When hexagonal InBN₂ (P-6m2) is calculated with rev-vdW-DF2, the cell volume is 67.53 Å³ and the number of atoms in the cell is 4.